Computed values

PET-OMat-S (machine-learned potential) predicts that ordered Hg₀.₅Zn₀.₅Se₀.₇₅Te₀.₂₅ in #115 has a lowest zone-center optical phonon frequency (negative if imaginary) of 20.18 cm-1.

GGA-PBEsol predicts that w-BN has a lowest zone-center optical phonon frequency (negative if imaginary) of 468.6 cm-1.

rVV10 gives SiSe2 in Ibam (at 4 GPa) a lowest zone-center optical phonon frequency (negative if imaginary) of 84.35 cm-1.

GGA-PBEsol gives BaCe2Se3 in P-3m1 a lowest zone-center optical phonon frequency (negative if imaginary) of 78.72 cm-1.